Ba₃P₃I₂ [Pnma, no. 62] | r2SCAN+rVV10 | DOS at the Fermi level: 0.17 per eV per atom